{"formula": "InNi2Y", "sg": "P6_3/mmc", "xc": "HSE06", "density of states within about 0.2 eV of the Fermi level [states/eV per atom]": 0.477}
{"formula": "WZr8", "sg": "I4/mmm", "case": "+1% biaxial strain parallel to (001)", "xc": "r2SCAN+SOC", "density of states within about 0.2 eV of the Fermi level [states/eV per atom]": 1.503}